First-principles data

r2SCAN meta-GGA run on RhEuSr3O6 (space group R-3c), at 300 kelvin finished: median mean free path Λ of thermal energy carriers = 25 nm, median heat-carrier speed = 2.8 km s⁻¹, median phonon lifetime (heat-carrying modes) = 7.7 ps
r2SCAN meta-GGA run on CoTa2 (space group I4/mcm), at 300 kelvin finished: median mean free path Λ of thermal energy carriers = 36 nm, median heat-carrier speed = 2.3 km s⁻¹, median phonon lifetime (heat-carrying modes) = 19 ps
r2SCAN meta-GGA run on TaHfInO6 (space group P-31c), at 300 kelvin finished: median mean free path Λ of thermal energy carriers = 78 nm, median heat-carrier speed = 2.7 km s⁻¹, median phonon lifetime (heat-carrying modes) = 19 ps
r²SCAN+rVV10 run on CdDy2S4 (space group Fd-3m), at 300 kelvin finished: median mean free path Λ of thermal energy carriers = 130 nm, median heat-carrier speed = 2.1 km s⁻¹, median phonon lifetime (heat-carrying modes) = 73 ps
r²SCAN+U run on SnFeCo2O6 (space group R3), at 300 kelvin finished: median mean free path Λ of thermal energy carriers = 94 nm, median heat-carrier speed = 3.7 km s⁻¹, median phonon lifetime (heat-carrying modes) = 22 ps
r2SCAN meta-GGA run on AlCr3VS8 (space group R3m), at 600 K finished: median mean free path Λ of thermal energy carriers = 38 nm, median heat-carrier speed = 3.3 km s⁻¹, median phonon lifetime (heat-carrying modes) = 10 ps
r2SCAN meta-GGA run on AlLi3N2 (space group Ia-3), at 600 kelvin finished: median mean free path Λ of thermal energy carriers = 17 nm, median heat-carrier speed = 6.2 km s⁻¹, median phonon lifetime (heat-carrying modes) = 2.3 ps
r2SCAN meta-GGA run on chernovite (YAsO4), at 300 kelvin finished: median mean free path Λ of thermal energy carriers = 37 nm, median heat-carrier speed = 3.5 km s⁻¹, median phonon lifetime (heat-carrying modes) = 9.8 ps
r²SCAN+U run on BaV(PO4)2 (space group C2/m), at 300 K finished: median mean free path Λ of thermal energy carriers = 3.8 nm, median heat-carrier speed = 2.7 km s⁻¹, median phonon lifetime (heat-carrying modes) = 1.4 ps
r2SCAN meta-GGA run on RhMnSrO6 (space group P312), at 600 kelvin finished: median mean free path Λ of thermal energy carriers = 7.2 nm, median heat-carrier speed = 2.7 km s⁻¹, median phonon lifetime (heat-carrying modes) = 2.9 ps
r2SCAN meta-GGA run on Bi2ErO4I (space group P4/mmm), at 600 kelvin finished: median mean free path Λ of thermal energy carriers = 6.8 nm, median heat-carrier speed = 1.9 km s⁻¹, median phonon lifetime (heat-carrying modes) = 4.0 ps
r2SCAN meta-GGA run on pyrite-type RuS2, at 300 kelvin finished: median mean free path Λ of thermal energy carriers = 100 nm, median heat-carrier speed = 4.1 km s⁻¹, median phonon lifetime (heat-carrying modes) = 23 ps
r2SCAN meta-GGA run on LaOS (space group Cmce), at 600 kelvin finished: median mean free path Λ of thermal energy carriers = 14 nm, median heat-carrier speed = 2.8 km s⁻¹, median phonon lifetime (heat-carrying modes) = 5.0 ps
r2SCAN meta-GGA run on SrTaO2N (space group Cc), at 600 K finished: median mean free path Λ of thermal energy carriers = 1.6 nm, median heat-carrier speed = 2.8 km s⁻¹, median phonon lifetime (heat-carrying modes) = 1.1 ps
r2SCAN meta-GGA run on ZrMgTeO6 (space group P-31c), at 600 kelvin finished: median mean free path Λ of thermal energy carriers = 8.9 nm, median heat-carrier speed = 3.2 km s⁻¹, median phonon lifetime (heat-carrying modes) = 2.5 ps
r²SCAN+U run on K2Mn3V2O11C (space group P6_3/m), at 600 kelvin finished: median mean free path Λ of thermal energy carriers = 7.3 nm, median heat-carrier speed = 2.8 km s⁻¹, median phonon lifetime (heat-carrying modes) = 2.4 ps